According to r2SCAN+rVV10, Cs2CaYbSb2 in P-4m2 has a volume of the conventional unit cell of 252.8 Å³ and a number of formula units Z of 1.

At the PET-OMat-S (machine-learned potential) level, trigonal AlBP2 in P3m1 shows a volume of the conventional unit cell of 64.58 Å³ and a number of formula units Z of 1.

According to r²SCAN, Pr2Si in R-3m has a volume of the conventional unit cell (hexagonal axes, 9 atoms) of 303.5 Å³.

At the r²SCAN level, cubic ZnSc3O in Pm-3m shows a volume of the conventional unit cell of 82.10 Å³ and a number of formula units Z of 1.

According to rVV10, monoclinic YCl in C2/m has a volume of the conventional unit cell of 223.7 Å³, a number of formula units Z of 4 and a volume per atom of 27.96 Å³.

At the r²SCAN level, cubic Ga4CdZnO8 in F-43m shows a volume of the conventional unit cell of 615.0 Å³ and a number of formula units Z of 4.

According to r²SCAN, GaAl3P3As in Pm has a volume of the conventional unit cell of 168.0 Å³ and a number of atoms in the cell of 8.

According to HSE06, orthorhombic GaZnTiMg in Pmmm has a volume of the conventional unit cell of 64.69 Å³ and a number of atoms in the cell of 4.

At the mBEEF level, perovskite InLaO3 shows a volume of the conventional unit cell (Z = 4) of 282.8 Å³.

According to GGA-PBEsol, cubic ordered Al0.75Ga0.25As in P-43m has a volume of the conventional unit cell (8 atoms) of 183.0 Å³ and a volume per atom of 22.88 Å³.

According to GGA-PBE, rhombohedral B5AlN6 in R3 has a volume of the conventional unit cell (hexagonal axes, Z = 3) of 240.6 Å³ and a volume per atom of 6.683 Å³.

According to r²SCAN, cubic CoMoSi in F-43m has a volume of the conventional unit cell of 167.9 Å³ and a number of atoms in the cell of 12.

According to r²SCAN, hexagonal Ta7GdO19 in P-6c2 has a volume of the conventional unit cell (Z = 2) of 667.4 Å³ and a volume per atom of 12.36 Å³.

At the optB88-vdW level, Ti5Ge3 in P63/mcm shows a volume of the conventional unit cell (16 atoms) of 257.9 Å³.

At the HSE06 level, monoclinic Ag4SrBa3Te6 in Cm shows a volume of the conventional unit cell of 926.5 Å³ and a number of formula units Z of 2.

According to GGA-PBEsol, cubic InCuPdZr in F-43m has a volume of the conventional unit cell (16 atoms) of 268.2 Å³.